Calculated properties

With r2SCAN, we obtain for cubic Co-Pt compound Co7Pt in Fm-3m a Drude plasma frequency of 6.14 eV, a Fermi-surface rms average of v_F of 4.52 ×10⁵ m/s, a ρ·λ of 8.68 ×10⁻¹⁶ Ω m² and a spin polarization of the current of 53 %.
With HSE06, we obtain for orthorhombic perovskite BiInO3 in Pna21 a calculated minimum direct band gap of 4.31 eV and a calculated E_g (with SOC) of 3.75 eV.
Calculations on amorphous Al63Zr37 oxide with r2SCAN+rVV10 (remark: a learned potential made the glass) yield an amorphous limit of thermal conductivity (Cahill–Pohl) at 300 K of 1.3 W m⁻¹ K⁻¹, a high-T Cahill-Watson-Pohl minimum thermal conductivity of 1.6 W m⁻¹ K⁻¹, a speed of sound (longitudinal) of 6.96 km/s and a transverse sound velocity v_t of 3.71 km/s.
With r2SCAN+rVV10, we obtain for β-Ti(H2PO4)(PO4) a mean atoms-in-molecules (AIM) basin volume for Ti of 6.7 Å^3, a mean atoms-in-molecules (AIM) basin volume for H of 1.8 Å^3, a mean atoms-in-molecules (AIM) basin volume for P of 2.8 Å^3 and a mean atoms-in-molecules (AIM) basin volume for O of 15.9 Å^3.
With HSE06, we obtain for the (100) surface of Sr2MgWO6 in I4/m (ending in O over O, from the bulk band edges) a conduction band minimum below the vacuum level of 2.81 eV.
Calculations on SnTeS4 in P2/m with rev-vdW-DF2 yield a formation energy from the elements of -0.27 eV atom⁻¹.
With r2SCAN, we obtain for monoclinic yttrium sulfide Y3S4 in C2/m an absorption cross section per unit volume of a small sphere in water from 400 to 700 nm of 3.5 μm²/μm³ and an absorption cross section per unit volume of a small sphere in water from 700 to 1350 nm of 23 μm²/μm³.
Calculations on the alpha-Hf (10-11) surface (top layer Hf, then Hf) with r2SCAN yield an out-of-plane displacement of outer hafnium atoms (positive away from the slab centre) of -0.09 Å.
Calculations on I substituting for Te (site 1 of 3) in Hg2SeTe in P3m1 (1 in 9) with HSE06 yield a calculated HOMO-LUMO gap of 0.000 eV.
With r2SCAN+U, we obtain for trigonal zinc chromium plutonium oxide ZnCrPuO6 in P-31c a calculated minimum direct band gap of 0.81 eV and a calculated E_g (with SOC) of 0.71 eV.
Calculations on orthorhombic cesium manganese thorium sulfide CsMnThS3 in Cmcm with HSE06 yield a calculated energy gap for one spin direction of 2.99 eV.
With r2SCAN, we obtain for trigonal cesium lanthanum molybdenum oxide CsLaMo2O8 in P-3m1 a mean atomic volume of 22.8 Å³/atom.